{"formula": "K2Li4PSb", "sg": "Pmm2, orthorhombic", "xc": "PBEsol", "volume of the unit cell [Å³]": 192.3, "number of formula units Z": 1, "volume per atom [Å³]": 24.04}
{"formula": "ZrPtS4", "sg": "P2/m, monoclinic", "xc": "rVV10", "volume of the unit cell [Å³]": 126.7, "number of formula units Z": 1}
{"formula": "NaIn3", "sg": "Pm-3m, cubic", "xc": "PBEsol", "volume of the unit cell [Å³]": 97.63, "number of atoms in the cell": 4, "volume per atom [Å³]": 24.41}
{"formula": "ThCr2Si2-type BaRh2As2", "sg": "I4/mmm, tetragonal", "xc": "PBEsol", "volume of the unit cell [Å³]": 206.7, "number of formula units Z": 2, "volume per atom [Å³]": 20.67}
{"formula": "La4PtZn3", "sg": "P4/mmm, tetragonal", "xc": "r2SCAN", "volume of the unit cell (8 atoms) [Å³]": 207.8, "volume per atom [Å³]": 25.98}
{"formula": "Sc6WO12", "sg": "R-3, rhombohedral", "xc": "HSE06", "volume of the unit cell (hexagonal axes, 57 atoms) [Å³]": 643.8}
{"formula": "anticotunnite magnesium germanide", "xc": "LDA", "volume of the unit cell [Å³]": 233.9, "number of atoms in the cell": 12}
{"formula": "hexagonal lanthanum oxysulfide", "xc": "r2SCAN0", "volume of the unit cell (5 atoms) [Å³]": 98.60}
{"formula": "LaCuSi", "sg": "P63/mmc, hexagonal", "xc": "r2SCAN", "volume of the unit cell (Z = 2) [Å³]": 129.1}
{"formula": "Mn4ZnGa3", "sg": "Pmmm, orthorhombic", "xc": "r2SCAN", "volume of the unit cell [Å³]": 113.4, "number of atoms in the cell": 8}
{"formula": "Zn4Hg4TeSSe6", "sg": "Pm", "xc": "HSE06", "volume of the unit cell [Å³]": 423.7, "number of formula units Z": 1}
{"formula": "BaSrPdTiO6", "sg": "F-43m, cubic", "xc": "r2SCAN+rVV10", "volume of the unit cell (40 atoms) [Å³]": 492.0}
{"formula": "MoTc4N3", "sg": "P-6m2, hexagonal", "xc": "PBEsol", "volume of the unit cell [Å³]": 85.76, "number of atoms in the cell": 8}
{"formula": "Li2PbIrO6", "sg": "R3, rhombohedral", "xc": "r2SCAN", "volume of the unit cell (hexagonal axes) [Å³]": 324.3, "number of formula units Z": 3}
{"formula": "Cd3ZnS2Te2", "sg": "R3m, rhombohedral", "xc": "r2SCAN+rVV10", "volume of the unit cell (hexagonal axes) [Å³]": 672.1, "number of formula units Z": 3}
{"formula": "SrAg2S2", "sg": "I4/mmm, tetragonal", "xc": "optB88-vdW", "volume of the unit cell [Å³]": 218.5, "number of formula units Z": 2}
{"formula": "Cs2LiAuF6", "sg": "I4/mmm", "xc": "LDA", "volume of the unit cell (20 atoms) [Å³]": 315.2, "volume per atom [Å³]": 15.76}
{"formula": "marcasite-type ruthenium diantimonide", "sg": "Pnnm, orthorhombic", "xc": "r2SCAN", "volume of the unit cell [Å³]": 129.0, "number of formula units Z": 2, "volume per atom [Å³]": 21.50}
{"formula": "Ta3Cr3Ga5", "sg": "P63/mmc", "xc": "PBE", "volume of the unit cell (Z = 2) [Å³]": 352.7, "volume per atom [Å³]": 16.03}
{"formula": "zinc-blende ZnS", "sg": "F-43m, cubic", "xc": "LDA", "volume of the unit cell (8 atoms) [Å³]": 149.4}
{"formula": "pyrophanite (manganese titanate)", "xc": "rigid-ion Morse (force field)", "volume of the unit cell (hexagonal axes, 30 atoms) [Å³]": 336.5}
{"formula": "UFeH6", "sg": "C2/m, monoclinic", "xc": "r2SCAN", "volume of the unit cell (32 atoms) [Å³]": 233.0}
{"formula": "Na2MgBr4", "sg": "I4/mmm, tetragonal", "xc": "r2SCAN+rVV10", "volume of the unit cell (14 atoms) [Å³]": 404.7, "volume per atom [Å³]": 28.91}
{"formula": "CaAl2Ge2", "sg": "Pnma, orthorhombic", "xc": "r2SCAN", "volume of the unit cell [Å³]": 435.6, "number of formula units Z": 4}